DFT results

According to phonons alone in PBEsol, at 300 K, YSnSi [#63] has an electron mean free path at room temperature of 9.9 nm.